First-principles data

intermetallic Hf₃Pd₂ZnAl₃ (P-62m) | r²SCAN | ε2^inter(3 eV) 13 | ε2^inter(5 eV) 11
cesium potassium sodium antimonide (CsKNaSb) (P-3m1), -4.5% uniaxial strain along [11-20], other dimensions held | HSE06 | lowest ω_opt(Γ) (< 0 if imaginary) 34.99 1/cm
intermetallic BaPd₂Ga (R-3m) | HSE06 | E_form -0.82 eV/atom
RbAlI₄O₁₂ (C2) | HSE06 | theoretical Eg (direct) 4.830 eV
bismuth cadmium hafnium oxide (BiCd₂HfO₆) (R3) | r²SCAN | E_form -1.91 eV/atom
lithium magnesium telluride (Li₆MgTe₄) (Fd-3m) | r2SCAN+rVV10 | cell volume per atom 25.4 Å³ per atom
cesium niobium iodide (Cs₂NbI₆) (Fm-3m), +2.4% biaxial strain in the (110) plane | PET-OMAD-S (machine-learned potential) | cell volume per atom 41.7 Å³ per atom
intermetallic La₂MgAg (P4/mmm) | r²SCAN | abs(CQ) for Mg 2.68 MHz | highest zero-field quadrupole resonance frequency of the Mg nuclei 0.805 MHz | electric field gradient (EFG) Vzz at silver nuclei -2.94 ×10²¹ V/m² | EFG asymmetry parameter η at the Ag site 0.00
Ta2Co (I4/mcm) | r²SCAN | D(EF) with spin-orbit interaction 0.83 per eV per atom | cohesive energy Ec including the spin-orbit interaction 6.75 eV/atom
strontium calcium platinum antimonide (Sr₂CaPt₄Sb₃) (P-4m2) | r²SCAN | ε2^inter(0.5 eV) 35 | ε2^inter(0.75 eV) 22 | ε2^inter(1 eV) 22 | ε2^inter(1.25 eV) 18 | ε2^inter(1.5 eV) 14 | ε2^inter(2 eV) 9.2
Ru6Pt (C2/m), (100) surface, 8.8 Å film | GGA-PBEsol | γ_surf 3.06 J/m²
GeTaSi₂C₃Sn (Cm) | HSE12s | lowest ω_opt(Γ) (< 0 if imaginary) 117.5 1/cm